{"formula": "trigonal Cu2SnBi", "sg": "P3m1", "xc": "PBEsol", "remark": "doubtful", "energy relative to the P-3m1 order with 50% unlike pairs [meV/atom]": -1.063}